Computed values

r²SCAN+U run on Mn2AsO6 in P1, #1 finished: unit cell volume (9 atoms) = 95.04 Å³
LAK run on calcium rhodium aluminum silicide CaRhAlSi2 in I-4m2, #119 finished: unit-cell volume (10 atoms) = 171.7 Å³
r²SCAN run on Sr-Pd-Al compound SrPdAl in Pnma, #62 finished: unit-cell volume (12 atoms) = 277.0 Å³
PET-OMat-S (machine-learned potential) run on Cu-Sn-Pb compound Cu3Sn2Pb in R32, #155 finished: cell volume V (hexagonal axes) = 726.3 Å³, number of atoms in the cell = 36
r²SCAN run on Ti4O in P2/c finished: conventional cell volume = 143.3 Å³, number of atoms in the cell = 10, volume per atom = 14.33 Å³
PBEsol run on β-SrAl2O4 in P6322, #182 finished: cell volume V = 194.7 Å³, number of atoms in the cell = 14, volume per atom = 13.91 Å³
r²SCAN run on ordered W0.5Mo0.5P1.5As0.5 in Cm, #8 finished: unit cell volume (12 atoms) = 183.9 Å³, volume per atom = 15.33 Å³
r²SCAN run on Mg-Ni-Ga compound MgNi2Ga in Fm-3m, #225 finished: cell volume V = 199.8 Å³, number of atoms in the cell = 16
PBEsol run on hafnium titanium zirconium oxide HfTiZr2O8 in I-42m, #121 finished: cell volume = 260.7 Å³, number of formula units Z = 2
r²SCAN run on barium silver gallium silicide Ba2AgGa4Si3 in P-4m2, #115 finished: unit cell volume = 219.2 Å³, number of formula units Z = 1
r²SCAN+rVV10 run on NaHSe in R3m finished: conventional cell volume (hexagonal axes) = 169.7 Å³, number of atoms in the cell = 9
r²SCAN run on BaCaSe2 in P4/mmm finished: unit cell volume = 128.3 Å³, number of atoms in the cell = 4
SevenNet-l3i5 (machine-learned potential) run on Ba2TiSnO6 in Amm2 finished: cell volume V (Z = 2) = 282.9 Å³
r²SCAN run on Ti-Cu-Al compound Ti2Cu3Al3 in Pmmm, #47 finished: conventional cell volume = 112.9 Å³, number of atoms in the cell = 8
r²SCAN run on thallium tungsten chloride TlWCl6 in Cm, #8 finished: conventional cell volume = 478.6 Å³, number of formula units Z = 2
PET-OMATPES (a learned potential that was trained on r²SCAN), at its own relaxed structure and not DFT's run on Sc-Os compound ScOs2 in P63/mmc, #194 finished: unit cell volume = 199.6 Å³, number of formula units Z = 4, volume per atom = 16.63 Å³